Calculated properties

Calculations on Heusler SnTiCo2 (space group Fm-3m, #225) with r2SCAN+rVV10, with independent particles yield a k_film(365 nm) of 3.15 and a film RI at 365 nm of 3.09.
With HSE06, we obtain for Ta3NiO8 (space group Cm) a calculated electronic band gap of 0.0 eV.
With r2SCAN+rVV10, we obtain for TbCeNa2Se4 (space group P2/m, #10) an electron band mass of 0.81 m_e.
With r2SCAN+rVV10, we obtain for SbSBr (space group Pnma) (at 300 K) a median heat-carrier MFP of 10 nm, a median phonon group velocity (heat-carrying modes) of 1.7 km s⁻¹ and a median lifetime of the phonons responsible for heat conduction of 6.3 ps.
With r²SCAN, we obtain for ZnCu2Hf2 (space group P4/mbm, #127) a D(E_F) of 0.58 per eV per atom.
Calculations on YSi2 (space group P6/mmm) with r2SCAN+D3(BJ)+SOC yield a mean density of states in a window of roughly ±0.4 eV centred on E_F of 0.497 states/eV per atom.
Calculations on HfTiIr2 (space group Pmma) (4 + 4 superlattice) with SevenNet-l3i5 (machine-learned potential) yield a formation energy per atom of -0.9 eV/atom.
With r2SCAN+rVV10, we obtain for CdCsH (space group Cmcm, #63) a Cs-site V_zz of 5.84 ×10²¹ V/m², an electric field gradient asymmetry η at the cesium nucleus of 0.15, a size of the Cs NMR quadrupolar coupling C_Q of 0.485 MHz, a position of the highest-frequency peak in the cesium NQR spectrum of 0.104 MHz, a Cd-site V_zz of 17.4 ×10²¹ V/m² and an electric field gradient asymmetry η at the cadmium nucleus of 0.30.
With r²SCAN, we obtain for TiMgB4 (space group P6/mmm, #191) a bulk elastic modulus of 193 GPa.
With r²SCAN, we obtain for BaMgSn3 (space group I-4m2) an elastic constant C11 of 42.7 GPa, an elastic constant C12 of 35.0 GPa, an elastic constant C13 of 35.4 GPa, an elastic constant C33 of 52.1 GPa, an elastic constant C44 of 4.2 GPa and an elastic constant C66 of 11.7 GPa.
With HSE06, we obtain for cryolite-type MnNa3F6 a calculated minimum vertical gap between the valence and conduction bands of 3.63 eV.
Calculations on glassy Ba0.4Al0.35Hf0.25O1.425 with r²SCAN (remark: a learned potential made the glass) yield a static dielectric constant ε_0 of 12.840.
Calculations on Cu2SiS3(010) (Cc) on a Na3OCl(110) (Pm-3m) substrate with r2SCAN+rVV10 with HSE06 band edges yield a valence-band edge of the film above that of the substrate of -0.73 eV and a conduction-band edge of the film above that of the substrate of -1.88 eV.
Calculations on C3H4KN7O(100) (space group P2_1, #4) (terminated by a half layer of N, with N, K, a half layer of N and N beneath, from the bulk band edges) with HSE06 yield a surface ionisation energy of 6.5 eV.
Calculations on GaMn5Ti6 (space group Immm, #71) with r²SCAN yield a nearest-neighbour bond length d(Ti–Mn) of 2.59 angstrom and a nearest-neighbour bond length d(Ti–Ga) of 2.71 angstrom.
Calculations on a missing Te atom (v_Te) in Ag6W3O20Te4 (space group C2/c, #15) (Wyckoff position 8f (0.23, 0.37, 0.65)) with r2SCAN with HSE06 band edges yield a zero-phonon line energy E_ZPL for capture of an electron by the defect with charge -3 of 2.47 eV, a lattice relaxation energy for electron capture by the -3 charge state of 0.97 eV, a mean energy of the phonons coupled to electron capture by a center of charge -3 of 47 meV, a classical nonradiative multiphonon (NMP) barrier for electron capture in charge state -3 of 0.59 eV, an emission peak energy for radiative electron capture in charge state -3 of 1.51 eV and a free-to-bound emission linewidth at room temperature (electron capture in charge state -3) of 0.59 eV.